crystal	symmetry	theory	refractive index at long wavelengths	electronic permittivity	refractive index at 589 nm	birefringence at long wavelengths	birefringence at 589 nm	onset of direct absorption at 1 per μm [eV]
Na4PbGe2S6	C2	r2SCAN shifted to the HSE06 gap+SOC	2.33	5.42	2.50	0.076	0.066	2.74